orthorhombic Ga$_{2}$Al$_{3}$Ge$_{3}$Te$_{4}$ (space group #31) was studied in optB86b-vdW, where its net moment equals 0.00 μB per atom.
Within CHGNet 0.3.0 (machine-learned potential), tetragonal LaCo$_{2}$B$_{2}$ (space group #139) (uniaxial strain ∥ [001]: +2%) is found to have a lowest optical phonon at the zone centre (negative if imaginary) of 77.70 cm⁻¹.
orthorhombic Sc$_{2}$Cr$_{3}$Si$_{4}$ (space group #62) was studied in PBEsol, where its volume equals 13.7 Å³ per atom.
LiCaCd (space group Imm2) was studied in PBEsol, where its density equals 3.55 g/cm³ and its states at Fermi level equals 0.70 per eV per atom.
monoclinic GdCu$_{2}$I$_{5}$ (space group #15) was studied in r2SCAN, where its volume equals 35.1 Å³ per atom.
Within Boltzmann equation in r2SCAN, triclinic bismuth orthotantalate (temperature: 300) is found to have a mean lattice thermal conductivity in r2SCAN at 300 K of 2.13 W/(m K), a lattice thermal conductivity in its worst direction at 300 K by the Boltzmann equation in r2SCAN of 1.84 W/(m K), a ratio of the best direction's lattice thermal conductivity to the worst's at 300 K by the Boltzmann equation in r2SCAN of 1.35, a mean width of the phonons, as a share of their frequency, in r2SCAN at 300 K of 4.0 % and a share of the lattice thermal conductivity that is tunnelling between modes at 300 K by the Boltzmann equation in r2SCAN of 30 %.
Within r2SCAN, rhombohedral Hf$_{3}$Cd (space group #160) is found to have a net moment of 0.00 μB per atom.
Within PBE, a (100)-oriented surface of cubic La$_{3}$ThN$_{4}$ (space group #221) is found to have a surface energy of 0.57 J/m².